DFT results

Compound & Method & Remark & Electronic dielectric constant ε$_{el}$ & Static dielectric constant ε$_{0}$ \\
\hline
amorphous 59.4SiO$_{2}$-14.3B$_{2}$O$_{3}$-26.3ZrO$_{2}$ (mol%) & r2SCAN+rVV10 & a learned potential made the glass & 2.67 & 6.69 \\
amorphous 78.8ZnO-21.2Ga$_{2}$O$_{3}$ (mol%) & r2SCAN+rVV10 & a learned potential made the glass & 3.92 & 12.2 \\
amorphous 68.1Al$_{2}$O$_{3}$-27.6HfO$_{2}$-4.3Ta$_{2}$O$_{5}$ (mol%) & r2SCAN+rVV10 & a learned potential made the glass & 3.26 & 11.7 \\
amorphous As$_{11}$Ge$_{11}$Se$_{78}$ & r2SCAN+rVV10 & a learned potential made the glass & 6.96 & 8.64 \\
amorphous Ge$_{22}$S$_{78}$ & r2SCAN+rVV10 & a learned potential made the glass & 4.23 & 5.33 \\
amorphous 63.9ZrO$_{2}$-19La$_{2}$O$_{3}$-17Y$_{2}$O$_{3}$ (mol%) & r2SCAN+rVV10 & a learned potential made the glass & 4.38 & 24.4 \\
amorphous 93HfO$_{2}$-7Ta$_{2}$O$_{5}$ (mol%) & r2SCAN+rVV10 & a learned potential made the glass & 4.34 & 18.8 \\
amorphous 53.8Ga$_{2}$O$_{3}$-46.2SiO$_{2}$ (mol%) & r2SCAN+rVV10 & a learned potential made the glass & 2.96 & 8.43 \\
amorphous Hf$_{0.7}$La$_{0.3}$O$_{1.105}$N$_{0.497}$ & r2SCAN+rVV10 & a learned potential made the glass & 5.14 & 24.6 \\